KLi2Pu2O7 (space group C2/m) was studied in DFT-r2SCAN, where its DOS effective mass md* of the conduction band equals 7.0 m_0, its conduction-band effective DOS at 300 K equals 4.6e+20 per cm³, its separation between the lowest conduction band and the next one of the same spin equals 0.18 eV, its effective mass (holes) equals 4.1 m_0, its mdh* equals 5.6 m_0 and its effective density of states for holes at T = 300 K equals 3.3e+20 per cm³. Within r²SCAN+rVV10, K₂GaP₂ (space group P2₁/c) is found to have a convex hull distance ΔE_hull of 0.0 meV/atom, a cohesion energy of 2.98 eV/atom and a ρ of 2.45 g cm⁻³. Within DFT-PBEsol, copper replacing palladium (next to 4 Ca and 8 Pd) in CaTaPd₆ (space group P4/mmm) (1 in every 24 substituted) (remark: doubtful) is found to have a D(E) averaged from about 0.4 eV below to about 0.4 eV above EF of 0.228 states/eV per atom. Bi₂Sb₂STe₅ (space group R3m) (+1% axial strain in the [11-20] direction) was studied in r²SCAN+D3(BJ), where its direction-averaged hole mass mh (harmonic mean) equals 0.302 m_0, its strain energy per atom equals 0.533 meV/atom and its applied uniaxial stress (σ > 0 for tension) equals 0.540 GPa.